- Rb3NaV2O7 [C2/m]: DFT (r2SCAN) elastic constant (C11) 67.5 GPa, elastic constant (C12) 21.4 GPa, elastic constant (C13) 23.0 GPa, elastic constant (C22) 82.2 GPa, elastic constant (C23) 16.5 GPa, elastic constant (C33) 61.3 GPa